| crystal | functional | remark | result |
|---|---|---|---|
| CuAl2(101) (I4/mcm)/HfGe2(001) (Cmcm) interface | r2SCAN+rVV10 | - | work of separation 1.94 J/m²; shortest distance across 2.37 Å; contact potential 0.386 eV |
| PdAs2(110) (Pa-3)/MgGeO3(010) (C2/c) interface | r2SCAN+rVV10 | this method failed a lab check: work of separation | work of separation 0.49 J/m² |
| bilayer GaGeSe | r2SCAN+rVV10 | this method failed a lab check: work of separation | work of separation 0.252 J/m² |
| Ti2N(210) (P4_2/mnm)/PaAs(100) (Fm-3m) interface | r2SCAN+rVV10 | - | work of separation 2.71 J/m²; shortest distance across 2.59 Å; contact potential 0.66 eV |
| Nb4N5(100) (I4/m)/Bi2Se3(0001) (R-3m) interface | r2SCAN+rVV10 | this method failed a lab check: work of separation | work of separation 1.35 J/m² |
| Ir(001) bonded to B-terminated aluminium diboride-structured YB2(0001) | r2SCAN+rVV10 | this method failed its lab check | work of separation 6.60 J/m²; work of adhesion (at most twice the metal's surface energy) 6.60 J/m²; contact angle 31 degrees |
| Nb(110) (Im-3m)/CoSi2(111) (Fm-3m) interface | r2SCAN+rVV10 | - | work of separation 4.13 J/m²; shortest distance across 2.46 Å; contact potential -0.53 eV |
| CuPd(110) bonded to pseudobrookite-structured Ta3N5(011) | r2SCAN+rVV10 | this method failed its lab check | work of separation 1.76 J/m²; work of adhesion (at most twice the metal's surface energy) 1.76 J/m²; contact angle 96 degrees |
| CoAl(110) bonded to SrO-terminated cubic perovskite-structured SrTiO3(001) | r2SCAN+rVV10 | this method failed a lab check: a work of adhesion's change between two substrates | work of separation 0.880 J/m²; work of adhesion (at most twice the metal's surface energy) 0.882 J/m²; contact angle 132 degrees |
| Pnma Ni2Si(001) on Pm-3m SrHg(111) | r2SCAN+rVV10 | - | work of separation 2.24 J/m²; shortest distance across 2.52 Å; contact potential 1.71 eV |
| NiSb2(010) (Pnnm)/Ag2MoO4(110) (Fd-3m) interface | r2SCAN+rVV10 | this method failed a lab check: work of separation | work of separation 1.15 J/m² |
| ZrN(100) (Fm-3m)/InSb(100) (F-43m) interface | r2SCAN+rVV10 | this method failed a lab check: work of separation | work of separation 1.29 J/m² |
| Y3Al5O12(110) (Ia-3d)/LuNiSb(110) (F-43m) interface | r2SCAN+rVV10 | - | work of separation 2.00 J/m²; shortest distance across 2.04 Å; interface dipole -0.265 eV |
| ZrO2(001) (P4_2/nmc)/BaHI(001) (P4/nmm) interface | r2SCAN+rVV10 | - | work of separation 0.20 J/m²; shortest distance across 3.18 Å; interface dipole 0.03 eV |
| GaS(0001) (P6_3/mmc)/FeP2(010) (Pnnm) interface | r2SCAN+rVV10 | - | work of separation 0.26 J/m²; shortest distance across 3.35 Å; interface dipole -0.10 eV |
| NbN(10-10) (P-6m2)/TaN(100) (Fm-3m) interface | r2SCAN+rVV10 | - | work of separation 2.65 J/m²; shortest distance across 1.91 Å; contact potential 2.48 eV |
| Ir(001) on Al-ended Ti2AlN(0001) (211 MAX structure) | r2SCAN+rVV10 | this method failed its lab check | work of separation 5.75 J/m²; work of adhesion (at most twice the metal's surface energy) 5.75 J/m²; contact angle 52 degrees |
| RbO(011) (Immm)/AgYTe2(100) (P-42_1m) interface | r2SCAN+rVV10 | - | work of separation 0.284 J/m²; shortest distance across 3.68 Å; interface dipole -2.72 eV |
| Fm-3m SnF3(100) on F-43m TbNiSb(100) | r2SCAN+rVV10 | - | work of separation 1.03 J/m²; shortest distance across 2.26 Å; interface dipole 0.987 eV |
| Ta5N6(0001) (P6_3/mcm)/GaSb(111)A (F-43m) interface | r2SCAN+rVV10 | this method failed a lab check: work of separation | work of separation 1.80 J/m² |
| Pd2B(110) (Pnnm)/V2O5(001) (P2_1/m) interface | r2SCAN+rVV10 | this method failed a lab check: work of separation | work of separation 0.94 J/m² |
| ErAs(100) (Fm-3m)/CaSe(100) (Fm-3m) interface | r2SCAN+rVV10 | this method failed a lab check: work of separation | work of separation 1.43 J/m² |
| InAs(110) (F-43m)/LaAlO3(110) (Pm-3m) interface | r2SCAN+rVV10 | - | work of separation 0.57 J/m²; shortest distance across 2.14 Å; interface dipole 0.41 eV |
| P63mc ZnO(10-10) on C2/c LaNbO4(110), fit 2 | r2SCAN+rVV10 | - | work of separation 1.30 J/m²; shortest distance across 1.96 Å; interface dipole 1.75 eV |
| Ia-3 Dy2O3(110) on Fm-3m PbS(100) | r2SCAN+rVV10 | - | work of separation 0.81 J/m²; shortest distance across 2.31 Å; interface dipole -1.22 eV |
| TiC(100) (Fm-3m)/Ar(111) (Fm-3m) interface | r2SCAN+rVV10 | this method failed a lab check: work of separation | work of separation 0.20 J/m² |
| Au(111) (Fm-3m)/RbNdSe2(0001) (R-3m) interface | r2SCAN+rVV10 | this method failed a lab check: work of separation | work of separation 0.389 J/m² |
| Ag(001) on CoSi(110) (FeSi structure) | r2SCAN+rVV10 | - | work of separation 2.12 J/m²; work of adhesion (at most twice the metal's surface energy) 2.12 J/m²; contact angle 51 degrees; spacing 1.74 Å |
| bilayer V2NiSe4 | r2SCAN+rVV10 | this method failed a lab check: work of separation | work of separation 0.371 J/m² |
| Sb2Te(0001) (P-3m1)/MgSc2S4(110) (Fd-3m) interface | r2SCAN+rVV10 | this method failed a lab check: work of separation | work of separation 0.31 J/m² |
| TiO2(110) (P4_2/mnm)/YOF(0001) (R-3m) interface | r2SCAN+rVV10 | - | work of separation 0.564 J/m²; shortest distance across 1.88 Å; interface dipole 0.529 eV |
| SmSI(0001) (R-3m)/Si3Ge(110) (P-4m2) [diamond structure (100)] interface | r2SCAN+rVV10 | - | work of separation 0.19 J/m²; shortest distance across 3.21 Å; interface dipole -0.54 eV |